First-principles data

| formula | space group | method | result |
|---|---|---|---|
| Sc4Pd2Zn5 | P2/m | r2SCAN meta-GGA | interband imaginary permittivity ε″ at 3 eV 10; interband imaginary permittivity ε″ at 5 eV 8.7 |
| YCoB4 | I4/mmm | r2SCAN meta-GGA | interband imaginary permittivity ε″ at 0.5 eV 32; interband imaginary permittivity ε″ at 0.75 eV 17; interband imaginary permittivity ε″ at 1 eV 20; interband imaginary permittivity ε″ at 1.25 eV 23; interband imaginary permittivity ε″ at 1.5 eV 20; interband imaginary permittivity ε″ at 2 eV 25 |
| BaSr2SnN | P4/mmm | r2SCAN+rVV10 | interband imaginary permittivity ε″ at 3 eV 8.9; interband imaginary permittivity ε″ at 5 eV 4.7 |
| CaLa2Ni | Cmcm | r2SCAN meta-GGA | interband imaginary permittivity ε″ at 3 eV 10; interband imaginary permittivity ε″ at 5 eV 4.4 |
| LaIr₄B₄ | P4₂/n | r2SCAN meta-GGA | interband imaginary permittivity ε″ at 0.5 eV 43; interband imaginary permittivity ε″ at 0.75 eV 27; interband imaginary permittivity ε″ at 1 eV 20; interband imaginary permittivity ε″ at 1.25 eV 20; interband imaginary permittivity ε″ at 1.5 eV 15; interband imaginary permittivity ε″ at 2 eV 19 |
| La2NF | R-3m | r2SCAN meta-GGA | interband imaginary permittivity ε″ at 0.5 eV 23; interband imaginary permittivity ε″ at 0.75 eV 37; interband imaginary permittivity ε″ at 1 eV 35; interband imaginary permittivity ε″ at 1.25 eV 18; interband imaginary permittivity ε″ at 1.5 eV 9.8; interband imaginary permittivity ε″ at 2 eV 4.6 |
| YPt₂Al₃ | P6/mmm | r2SCAN meta-GGA | interband imaginary permittivity ε″ at 3 eV 7.6; interband imaginary permittivity ε″ at 5 eV 8.0 |
| Ba₂ZnGa₅ | Cmcm | r2SCAN meta-GGA | interband imaginary permittivity ε″ at 0.5 eV 29; interband imaginary permittivity ε″ at 0.75 eV 26; interband imaginary permittivity ε″ at 1 eV 26; interband imaginary permittivity ε″ at 1.25 eV 26; interband imaginary permittivity ε″ at 1.5 eV 28; interband imaginary permittivity ε″ at 2 eV 21 |
| Hf₃Pt₁₂Au | P4/mmm | r2SCAN meta-GGA | interband imaginary permittivity ε″ at 3 eV 19; interband imaginary permittivity ε″ at 5 eV 9.7 |
| HfFePtAl | F4̄3m | r2SCAN meta-GGA | interband imaginary permittivity ε″ at 3 eV 13; interband imaginary permittivity ε″ at 5 eV 12 |
| CaAgAu | Pnma | r2SCAN meta-GGA | interband imaginary permittivity ε″ at 3 eV 4.9; interband imaginary permittivity ε″ at 5 eV 4.7 |
| Sc₃Sb₂Te | Immm | r2SCAN+rVV10 | interband imaginary permittivity ε″ at 0.5 eV 2.4; interband imaginary permittivity ε″ at 0.75 eV 5.1; interband imaginary permittivity ε″ at 1 eV 7.8; interband imaginary permittivity ε″ at 1.25 eV 8.6; interband imaginary permittivity ε″ at 1.5 eV 9.2; interband imaginary permittivity ε″ at 2 eV 10 |
| ErPdPb | P6̄2m | r2SCAN meta-GGA | interband imaginary permittivity ε″ at 0.5 eV 17; interband imaginary permittivity ε″ at 0.75 eV 27; interband imaginary permittivity ε″ at 1 eV 44; interband imaginary permittivity ε″ at 1.25 eV 30; interband imaginary permittivity ε″ at 1.5 eV 23; interband imaginary permittivity ε″ at 2 eV 23 |
| Ba₂Pt₅Si | I4mm | r2SCAN meta-GGA | interband imaginary permittivity ε″ at 3 eV 11; interband imaginary permittivity ε″ at 5 eV 6.2 |
| Y₃AsTe₂ | Immm | r2SCAN+rVV10 | interband imaginary permittivity ε″ at 3 eV 5.2; interband imaginary permittivity ε″ at 5 eV 9.1 |
| CaGe₂ | P3̄m1 | r2SCAN meta-GGA | interband imaginary permittivity ε″ at 0.5 eV 1.5; interband imaginary permittivity ε″ at 0.75 eV 0.90; interband imaginary permittivity ε″ at 1 eV 2.6; interband imaginary permittivity ε″ at 1.25 eV 4.7; interband imaginary permittivity ε″ at 1.5 eV 6.7; interband imaginary permittivity ε″ at 2 eV 13 |